DFT results

With r²SCAN, we obtain for CsLi6BiO6 (cesium lithium bismuth oxide) in R-3m, #166 a calculated lowest direct energy gap with spin–orbit effects of 2.33 eV.
With r²SCAN+rVV10, we obtain for Rb3HfS3 (rubidium hafnium sulfide) in C2/m, #12 a calculated lowest direct energy gap with spin–orbit effects of 0.72 eV.
With r²SCAN+rVV10, we obtain for Rb2Y2Te3Se in P3m1, #156 a calculated lowest direct energy gap with spin–orbit effects of 2.10 eV.
With r²SCAN+rVV10, we obtain for Tl2Pb2InBr7 in Imm2 a calculated lowest direct energy gap with spin–orbit effects of 2.33 eV.
With r²SCAN+rVV10, we obtain for Na2Pb3ThSe6 in C2/m a calculated lowest direct energy gap with spin–orbit effects of 1.59 eV.
Calculations on Ca3MgTe4 in P4/mmm with r²SCAN+rVV10 yield a calculated lowest direct energy gap with spin–orbit effects of 1.57 eV.
Calculations on Tl2ScInF6 (thallium scandium indium fluoride) in R-3, #148 with r²SCAN yield a calculated lowest direct energy gap with spin–orbit effects of 3.28 eV.
With r²SCAN+rVV10, we obtain for CsGa2PaBr8 (cesium gallium protactinium bromide) in P-1, #2 a calculated lowest direct energy gap with spin–orbit effects of 0.73 eV.
Calculations on 4H-SnSe2 with r²SCAN+rVV10 yield a calculated lowest direct energy gap with spin–orbit effects of 0.96 eV. Measurements on SnSe2 (CdI2 type, P-3m1) find a smallest direct gap of 1.62 eV (single crystal, 300 K, forbidden direct transitions, optical absorption edge).
With r²SCAN+rVV10, we obtain for C16H15IN2 in P-1, #2 a calculated lowest direct energy gap with spin–orbit effects of 1.94 eV.
With r²SCAN, we obtain for Rb2Sr2WO6 (rubidium strontium tungsten oxide) in C2/m, #12 a calculated lowest direct energy gap with spin–orbit effects of 3.65 eV.
With r²SCAN+rVV10, we obtain for Ag2TiTe3 in P21/m a calculated lowest direct energy gap with spin–orbit effects of 0.22 eV.